Simulation summary

| crystal | space group | case | method | relative increase in r²SCAN κ$_{lat}$ at T = 300 K on removing phonon-isotope scattering [%] |
|---|---|---|---|---|
| MgTi2O3 | R-3m | temperature: 300 | r²SCAN | 21 |